Simulation summary

delafossite LaCuO2 in R-3m, +1.6% biaxial strain in the (10-10) plane by MGGAC → me* 0.77 mₑ
B2Cd3O6 in Pnnm by r²SCAN → me* 0.38 mₑ